{"formula": "HfZrB₄", "sg": "P6/mmm", "xc": "r²SCAN", "quadrupole coupling size (Zr) [MHz]": 17.6, "highest NQR line (Zr) [MHz]": 5.27, "field gradient Vzz (B) [×10²¹ V/m²]": 0.08, "field gradient's asymmetry (B)": 0.00, "quadrupole coupling size (B) [MHz]": 0.075, "highest NQR line (B) [MHz]": 0.037}
{"formula": "KNpF₅", "sg": "C2/c", "xc": "r²SCAN", "energy above hull [meV/atom]": 110, "cohesive energy [eV/atom]": 5.08, "density [g/cm³]": 3.95, "formation energy with spin-orbit coupling [eV/atom]": -3.703}
{"formula": "Pa2CmO6", "sg": "P-3m1", "xc": "r²SCAN", "mean Bader basin volume (Pa) [Å³]": 15.7, "mean Bader basin volume (Cm) [Å³]": 16.5, "mean Bader basin volume (O) [Å³]": 12.6}
{"formula": "InAl₂As₃", "sg": "Cc", "case": "aluminum-site vacancy, 4a site, fractional coordinates 0.0, 0.25, 0.5, growth limit where the defect forms most readily", "xc": "r2SCAN+rVV10 with HSE06 band edges", "remark": "further charges may be stable", "formation energy with Fermi level in mid gap [eV]": 2.74}